First-principles data

Within TM, CuAu2AsTe4 (I-42m) is found to have an energy of formation of 0.2 eV/atom.

Within r2SCAN+rVV10, AlTaO₄(010)/SrCaSi(100) is found to have a work of separation of 1.43 J/m², a shortest distance across of 2.36 Å and an interface dipole of 1.03 eV.